Simulation summary

C$_{10}$H$_{10}$N$_2$O$_6$ (P2$_1$/c) | r2SCAN+rVV10 | energy above hull: 226 meV/atom | cohesive energy: 5.00 eV/atom | density: 1.72 g/cm³
In2SbTe3 (Immm) | r2SCAN+rVV10 | shear modulus: 20 GPa | Young's modulus: 53 GPa
GdCd3 (P63/mmc), (0001) surface, 7.4 Å film | PBEsol | magnetic moment: 1.78 μB/atom
Ba₂RuF₈ (C2/m) | r2SCAN | nearest neighbours (Ru–F): 1.87 Å | nearest neighbours (Ba–F): 2.56 Å
S (P3221) | r2SCAN+rVV10 and r2SCAN | largest longitudinal e: 0.01 C/m² | largest longitudinal d: 0.1 pC/N | largest shear d: 1.2 pC/N | size of hydrostatic d: 0.0 pC/N | largest longitudinal g: 3.4 mV m/N | largest thickness coupling k2: 0.0 %
Rb₂NaRhF₆ (Fm-3m) | r2SCAN shifted to the HSE06 gap | onset of direct absorption at 10 per μm: 7.86 eV | direct absorption at 589 nm: 0.00 per μm | efficiency of an ideal solar cell 0.5 μm thick by direct absorption: 0.0 %
YTiO$_3$Br (C2/m) | r2SCAN | electron density of states mass: 9.1 m_e | effective density of conduction states at 300 K: 6.9e+20 per cm³ | distance to the next conduction band: 0.26 eV | hole mass: 2.2 m_e | hole density of states mass: 4.7 m_e | effective density of valence states at 300 K: 2.5e+20 per cm³
MnTiVS$_4$ (Cm) | r2SCAN | nearest neighbours (Ti–S): 2.38 Å | nearest neighbours (Mn–S): 2.42 Å | nearest neighbours (V–S): 2.42 Å
Cu$_6$FeO$_8$ (Fm$\bar{3}$m) | r2SCAN+U | density: 5.05 g/cm³ | energy above competing phases: 80 meV/atom | states at Fermi level: 0.01 per eV per atom
PdSeO$_4$ (palladium selenate) (C2/c) | HSE06+D3 | volume: 14.1 Å³/atom
Ba$_3$Mg$_2$Cu$_2$P$_4$ (P$\bar{3}$m1) | HSE06+SOC | undoped Seebeck coefficient with scattering by density of states (600 K): 520 μV/K | undoped Seebeck coefficient with scattering by density of states (900 K): 368 μV/K
GdCuO$_2$ (R$\bar{3}$m) | r2SCAN (remark: without LO-TO splitting) | highest zone-center phonon: 672 cm-1
RbTe$_2$O$_6$ (R$\bar{3}$m) | DD-r2SCANH with spin-orbit coupling | excess of the least direct gap over the band gap by DD-r2SCANH: 0.00 eV
AgRhSnS4 (Imma), at 600 K | r2SCAN | frequency below which heat is carried in 100 nm grains (50%): 49 cm-1 | frequency below which heat is carried in 100 nm grains (90%): 197 cm-1
Ca$_2$Cu$_3$GaGe$_4$ (P$\bar{4}$m2) | r2SCAN | resistivity times mean free path along worst axis: 83.7 ×10⁻¹⁶ Ω m²
TaTeO$_5$ (P1) | r2SCAN+SOC | valence spin splitting: 33 meV | conduction spin splitting: 120 meV
LaCuAu3 (Cmcm) | r2SCAN | computed band gap: 0.00 eV
CrMo$_2$Se$_4$S$_2$ (Pc), 300 K | r2SCAN+rVV10 | frequency below which heat is carried (50%): 70 cm-1 | frequency below which heat is carried (90%): 133 cm-1
Li(XeF$_2$)$_3$(AsF$_6$) (P2$_1$) | r2SCAN+rVV10 | electrons per atom (filled shells, As 4s): 0.6 | band centre from the valence band top (filled shells, As 4s): -8.82 eV | electrons per atom (filled shells, As 4p): 0.9 | band centre from the valence band top (filled shells, As 4p): -5.01 eV | electrons per atom (filled shells, Xe 5p): 4.6 | band centre from the valence band top (filled shells, Xe 5p): -1.91 eV
cubic Pt$_3$Al, (110) biaxial strain, ε = -1.6% | LDA | density of states within about 0.2 eV of the Fermi level: 0.651 states/eV per atom | mean Fermi velocity: 3.901 10⁵ m/s | energy relative to the unstrained cell: 10.64 meV/atom | mean in-plane stress, positive in tension: -7.423 GPa
Sr2Au2Sn (Immm) | r2SCAN | states at the Fermi level per eV per atom of its element (Sr 4d): 0.25 | states at the Fermi level per eV per atom of its element (Au 5d): 0.050 | states at the Fermi level per eV per atom of its element (Sn 5s): 0.018 | states at the Fermi level per eV per atom of its element (Sn 5p): 0.40
MgNiSb2 (P-3m1), (01-11) surface, no spin | r2SCAN | surface energy: 0.58 J/m2
KCu$_2$CrCl$_8$ (P$\bar{1}$) | r2SCAN+U+rVV10 | energy above hull: 36 meV/atom | density: 2.89 g/cm³
NbAsO$_4$ (Pna2$_1$) | r2SCAN | bulk modulus: 66 GPa